First-principles data

1. Pb2ZrTiO6 (space group P4mm): r²SCAN density 7.82 g/cm³, energy above competing phases 21 meV/atom, cohesive energy 5.93 eV/atom
2. AgCuS (space group Cmcm, no. 63), element: Cu: PBEsol, harmonic frequency of the lowest optical phonon at the zone's centre by PBEsol (negative if imaginary) 34 cm⁻¹, highest phonon at Γ without the LO shift by PBEsol 313 cm⁻¹, lowest phonon among the waves that double the cell (negative if imaginary) by PBEsol -9 cm⁻¹, most imaginary phonon (negative, or 0 if there is none) by PBEsol -9 cm⁻¹, top of the phonon spectrum by PBEsol 373 cm⁻¹
3. Tl (space group P63/mmc): GGA-PBEsol density of states within about 0.2 eV of the Fermi level 0.407 states/eV per atom, mean Fermi velocity 11.68 10⁵ m/s, shear modulus (Hill average) 6.27 GPa, Young's modulus (Hill average) 17.80 GPa, elastic constant C11 40.28 GPa, elastic constant C12 34.83 GPa; vs measured: shear modulus = 2.8 GPa (hexagonal), Young's modulus = 7.85 GPa (hcp), C11 = 40.8 GPa (hexagonal, single crystal, 298 K, adiabatic), C12 = 36.6 GPa (α-Tl, hcp)
4. rhombohedral N₃Na, at 6 GPa: rSCAN calculated smallest direct gap 4.612 eV
5. FLi: GGA-PBEsol shear modulus (Hill average) 53.70 GPa, Young's modulus (Hill average) 129.9 GPa, elastic constant C11 132.5 GPa, elastic constant C12 45.66 GPa, elastic constant C44 61.92 GPa, Poisson's ratio (Hill average) 0.210; vs measured: shear modulus = 48.46 GPa (rock salt, 297 K, adiabatic, Hill average from single-crystal constants, resonance), Young's modulus = 91 GPa, C11 = 113.55 GPa (NaCl structure, single crystal, 298 K, adiabatic, ultrasonic), C12 = 42 GPa (rock-salt, single crystal, 293 K), C44 = 63.5 GPa (cubic, single crystal, 298 K), Poisson's ratio = 0.225
6. CaHSi (space group R3̄m, no. 166): r²SCAN+rVV10 volume 17.6 Å³/atom
7. chiolite Al₃F₁₄Na₅: r²SCAN+rVV10 calculated band gap 7.82 eV
8. AsIrTe (space group P2₁3, no. 198): r²SCAN volume 19.9 Å³/atom
9. Cl₃In (space group C2/m, no. 12): optB86b-vdW density 3.44 g/cm³; vs measured: density = 3.46 g/cm³ (298 K)
10. Zr2PdH2 (space group I4/mmm): r²SCAN phonon-limited resistivity at 300 K along the best direction 50.57 μΩ cm
11. Ga₂LaPd₂ (space group P4/nmm, no. 129): r²SCAN calculated band gap 0.00 eV
12. BiLi₂Pt (space group F4̄3m, no. 216), compare: mixture: RPBE against the same mixture energy in RPBE above the mixture of its competing phases -5 meV per atom